CaYGa2Al2 [P-3m1]
functional: r²SCAN
Re εr at 633 nm wavelength: 2.3
imaginary dielectric function ε2(633 nm): 16